Computed values

Within HSE06 + SOC, ZnCaBaTe3 (space group Cmcm) is found to have an intrinsic σ/τ at 900 K of 8.5e-05 ×10¹⁸ per Ω m s.
RbCsH4N2 (space group Pm) (biaxially strained by -3% in the (001) plane) was studied in r2SCAN meta-GGA, where its static k value equals 14.0.
Al2BeGe2As4 (space group P2_1/c) was studied in r2SCAN+rVV10, where its net spin moment equals 0.00 μB/atom.
K3V3O8 (space group P-3m1) was studied in r2SCAN+U shifted to the HSE06 gap, where its n(0) equals 1.96, its electronic dielectric constant equals 3.84, its RI at 589 nm equals 2.03, its long-wavelength birefringence equals 0.024, its refractive-index anisotropy at 589 nm equals 0.008 and its Abbe no. equals 16.